Simulation summary

## KTlZnCl4 (space group No. 11)
r2SCAN+rVV10 results
cell volume V (14 atoms): 385.6 Å³

## B4NP2As (space group No. 6)
r2SCANh results
cell volume V (8 atoms): 84.39 Å³

## Mg4CoNi2C5 (space group No. 2)
r2SCAN+rVV10 results
cell volume V: 151.4 Å³
number of formula units Z: 1

## Al2In2N2PAs (space group Pmm2)
MACE-MPA-0 (machine-learned potential) results
remark: doubtful: it relaxed to a cell whose proportions differ from the given one's by over 8%
cell volume V (Z = 1): 140.7 Å³

## Ti2PdNiSi4 (space group No. 6)
BEEF-vdW results
cell volume V (Z = 1): 111.1 Å³

## Ti2CoNiSi4 (space group No. 6)
r2SCAN+rVV10 results
cell volume V (8 atoms): 100.9 Å³

## ordered Cd0.5Zn0.5Se (space group No. 160)
PET-MAD-S 1.6 (machine-learned potential) results
cell volume V (hexagonal axes): 308.3 Å³
number of atoms in the cell: 12

## MoPd (space group No. 51)
HSE results
cell volume V: 59.09 Å³
number of atoms in the cell: 4